monoclinic PbMn5Br12 (#12) was studied in r²SCAN+U+rVV10, where its magnetic moment equals 0.28 μB/atom.
monoclinic Tl5Cu14Se10 (#12) was studied in r²SCAN+rVV10, where its magnetic moment equals 0.00 μB/atom.